DFT results

Calculations on trigonal Ba3Bi2ZnO9 (space group P-3m1, #164) with DFT-r2SCAN yield a density of states at the Fermi energy including spin-orbit interaction of 0.07 per eV per atom.
Calculations on Sr2MnIr4Ge3 (space group P-4m2) with DFT-r2SCAN yield a density of states at the Fermi energy including spin-orbit interaction of 0.39 per eV per atom.
Calculations on Fe4CoIrSi2 (space group P-4m2) with DFT-r2SCAN yield a density of states at the Fermi energy including spin-orbit interaction of 0.35 per eV per atom and a cohesive energy with SOC of 5.18 eV/atom.
Calculations on monoclinic Ca2Ir3Al9 (space group C2/c, #15) with DFT-r2SCAN yield a density of states at the Fermi energy including spin-orbit interaction of 0.33 per eV per atom and a cohesive energy with SOC of 4.77 eV/atom.
Calculations on monoclinic SrCeI4 (space group C2/c, #15) with DFT-r2SCAN yield a density of states at the Fermi energy including spin-orbit interaction of 0.68 per eV per atom.
Calculations on orthorhombic La3Pt2Zn9 (space group Immm, #71) with DFT-r2SCAN yield a density of states at the Fermi energy including spin-orbit interaction of 0.42 per eV per atom and a cohesive energy with SOC of 3.05 eV/atom.
With DFT-r2SCAN, we obtain for orthorhombic Y2Pt8B (space group Amm2, #38) a density of states at the Fermi energy including spin-orbit interaction of 0.42 per eV per atom and a cohesive energy with SOC of 5.87 eV/atom.
With DFT-r2SCAN, we obtain for trigonal La3Ir2 (space group P-3m1, #164) a density of states at the Fermi energy including spin-orbit interaction of 0.65 per eV per atom and a cohesive energy with SOC of 5.54 eV/atom.
With DFT-r2SCAN, we obtain for Sr3Pd3Au (space group C2/m) a density of states at the Fermi energy including spin-orbit interaction of 0.31 per eV per atom.
With DFT-r2SCAN, we obtain for tetragonal YbRu4B4 (space group I4_1/acd, #142) a density of states at the Fermi energy including spin-orbit interaction of 0.96 per eV per atom.
With DFT-r2SCAN, we obtain for monoclinic Sc4IrCl4 (space group C2/c, #15) a density of states at the Fermi energy including spin-orbit interaction of 0.41 per eV per atom and a cohesive energy with SOC of 4.82 eV/atom.
Calculations on LaYBiO2 (space group I4mm) with DFT-r2SCAN yield a density of states at the Fermi energy including spin-orbit interaction of 0.15 per eV per atom.